{"compound": "BiInNbO6", "space_group": "P4_2nm", "method": "r2SCAN", "formation energy relative to the convex hull [meV/atom]": 101, "cohesive energy Ec [eV/atom]": 5.08, "Fermi-level density of states [per eV per atom]": 0.18, "γ_band [mJ/(mol K²)]": 3.78, "D_calc [g cm⁻³]": 7.14, "ΔHf (incl. SOC) [eV/atom]": -1.894}
{"compound": "As2SbSn4", "space_group": "I-42m", "method": "r2SCAN+rVV10", "formation energy relative to the convex hull [meV/atom]": 65, "cohesive energy Ec [eV/atom]": 3.25, "Fermi-level density of states [per eV per atom]": 0.33, "γ_band [mJ/(mol K²)]": 5.39, "D_calc [g cm⁻³]": 5.95, "ΔHf (incl. SOC) [eV/atom]": 0.004}
{"compound": "Hf5Mn4Pt", "space_group": "P4/mmm", "method": "r2SCAN", "formation energy relative to the convex hull [meV/atom]": 122, "cohesive energy Ec [eV/atom]": 5.29, "Fermi-level density of states [per eV per atom]": 0.77, "γ_band [mJ/(mol K²)]": 18.2, "D_calc [g cm⁻³]": 12.96, "ΔHf (incl. SOC) [eV/atom]": -0.255}
{"compound": "FeRh5", "space_group": "Cmmm", "method": "r2SCAN", "formation energy relative to the convex hull [meV/atom]": 24, "cohesive energy Ec [eV/atom]": 5.37, "Fermi-level density of states [per eV per atom]": 1.04, "γ_band [mJ/(mol K²)]": 14.76, "D_calc [g cm⁻³]": 11.66}
{"compound": "La6Ru2Zn", "space_group": "C2/m", "method": "r2SCAN", "formation energy relative to the convex hull [meV/atom]": 56, "cohesive energy Ec [eV/atom]": 4.43, "Fermi-level density of states [per eV per atom]": 0.88, "γ_band [mJ/(mol K²)]": 18.72, "D_calc [g cm⁻³]": 7.23}
{"compound": "Zr4Ga2Al9Si", "space_group": "Pmmm", "method": "r2SCAN", "formation energy relative to the convex hull [meV/atom]": 23, "cohesive energy Ec [eV/atom]": 4.60, "Fermi-level density of states [per eV per atom]": 0.27, "γ_band [mJ/(mol K²)]": 10.2, "D_calc [g cm⁻³]": 4.72}
{"compound": "Cu2Pt5Rh2", "space_group": "C2/m", "method": "r2SCAN", "formation energy relative to the convex hull [meV/atom]": 63, "cohesive energy Ec [eV/atom]": 5.28, "Fermi-level density of states [per eV per atom]": 1.17, "γ_band [mJ/(mol K²)]": 24.93, "D_calc [g cm⁻³]": 16.99, "ΔHf (incl. SOC) [eV/atom]": -0.052}
{"compound": "CoNb2S6", "space_group": "P-1", "method": "r2SCAN+rVV10", "formation energy relative to the convex hull [meV/atom]": 76, "cohesive energy Ec [eV/atom]": 5.03, "Fermi-level density of states [per eV per atom]": 0.13, "γ_band [mJ/(mol K²)]": 2.70, "D_calc [g cm⁻³]": 4.24}
{"compound": "Au3CdMg2Y3", "space_group": "Amm2", "method": "r2SCAN", "formation energy relative to the convex hull [meV/atom]": 0.0, "cohesive energy Ec [eV/atom]": 3.76, "Fermi-level density of states [per eV per atom]": 0.67, "γ_band [mJ/(mol K²)]": 14.31, "D_calc [g cm⁻³]": 8.33, "ΔHf (incl. SOC) [eV/atom]": -0.779}
{"compound": "CaMgIrSn", "space_group": "Cmc21", "method": "r2SCAN", "formation energy relative to the convex hull [meV/atom]": 0.0, "cohesive energy Ec [eV/atom]": 4.13, "Fermi-level density of states [per eV per atom]": 0.39, "γ_band [mJ/(mol K²)]": 3.68, "D_calc [g cm⁻³]": 7.13, "ΔHf (incl. SOC) [eV/atom]": -0.572}
{"compound": "In2S (diindium sulfide)", "space_group": "P31m", "method": "r2SCAN+rVV10", "formation energy relative to the convex hull [meV/atom]": 79, "cohesive energy Ec [eV/atom]": 3.18, "Fermi-level density of states [per eV per atom]": 0.11, "γ_band [mJ/(mol K²)]": 0.81, "D_calc [g cm⁻³]": 5.85, "measured": "In2S (phase not stated): density = 5.87 g/cm³"}
{"compound": "Ta2MnPd8", "space_group": "C2/m", "method": "r2SCAN", "formation energy relative to the convex hull [meV/atom]": 93, "cohesive energy Ec [eV/atom]": 5.12, "Fermi-level density of states [per eV per atom]": 0.53, "γ_band [mJ/(mol K²)]": 13.9, "D_calc [g cm⁻³]": 12.41, "ΔHf (incl. SOC) [eV/atom]": -0.395}
{"compound": "Ge4La2Rh3Ta", "space_group": "P-4m2", "method": "r2SCAN", "formation energy relative to the convex hull [meV/atom]": 95, "cohesive energy Ec [eV/atom]": 5.56, "Fermi-level density of states [per eV per atom]": 0.65, "γ_band [mJ/(mol K²)]": 15.4, "D_calc [g cm⁻³]": 9.13, "ΔHf (incl. SOC) [eV/atom]": -0.791}
{"compound": "KBaFe2Cl8", "space_group": "P-1", "method": "r2SCAN+U+rVV10", "formation energy relative to the convex hull [meV/atom]": 75, "Fermi-level density of states [per eV per atom]": 0.70, "γ_band [mJ/(mol K²)]": 19.8, "D_calc [g cm⁻³]": 2.77}
{"compound": "Ag6Mg6Y", "space_group": "Immm", "method": "r2SCAN", "formation energy relative to the convex hull [meV/atom]": 60, "cohesive energy Ec [eV/atom]": 2.60, "Fermi-level density of states [per eV per atom]": 0.44, "γ_band [mJ/(mol K²)]": 13.5, "D_calc [g cm⁻³]": 5.67}
{"compound": "Ge3La3Pt8", "space_group": "C2/m", "method": "r2SCAN", "formation energy relative to the convex hull [meV/atom]": 44, "cohesive energy Ec [eV/atom]": 5.92, "Fermi-level density of states [per eV per atom]": 0.40, "γ_band [mJ/(mol K²)]": 13.2, "D_calc [g cm⁻³]": 13.34, "ΔHf (incl. SOC) [eV/atom]": -0.962}